compound  symmetry  method  result
Cd2Hg2SeTe3  P3m1  DFT-LDA  unit cell volume (8 atoms) 258.1 Å³
tungsten molybdenum rhenium sulfide WMo2ReS8  Pm  PBE+D3(BJ)  unit cell volume (12 atoms) 204.9 Å³